First-principles data

r²SCAN predicts that Pt5Ge2 (No. 185) has a crystal density of 16.12 g cm⁻³, an energy relative to competing phases of 203 meV atom⁻¹, a cohesive energy per atom of 5.33 eV/atom and a Fermi-level density of states of 0.45 per eV per atom.